Calculated properties

B2NP [P-4m2] / LDA / min. optical phonon freq. at Γ (imag. as negative) 407.6 cm^-1
HfSiC2 [P-4m2] / PBEsol / min. optical phonon freq. at Γ (imag. as negative) 212.7 cm^-1
BeZnS2 [P3m1] / PET-MAD-S 1.6 (machine-learned potential) / min. optical phonon freq. at Γ (imag. as negative) 112.3 cm^-1 / average κ_L at 300 K 29.20 W m-1 K-1 / κ_L perpendicular to c at 300 K 31.50 W m-1 K-1 / lattice thermal conductivity in the c direction at 300 K 24.59 W m-1 K-1 / directionally averaged lattice thermal conductivity at 300 K without isotope scattering 31.33 W m-1 K-1
SnAgMgLi [F-43m] / LDA / min. optical phonon freq. at Γ (imag. as negative) 119.9 cm^-1